DFT results

## Sb(0001)/TaN(11−20) (ε-TaN type)
r2SCAN+rVV10 results
work of separation W_sep: 0.42 J m⁻²
W_ad (capped at 2γ_metal): 0.42 J m⁻²
contact angle: 66 deg
metal–substrate distance: 2.90 Å